Crystal & Space group & Case & Theory & Theoretical smallest direct gap [eV] \\
\hline
CaAg2S2 & I41/amd & in the SrAg2S2 lattice & DFT-HSE06 & 2.979 \\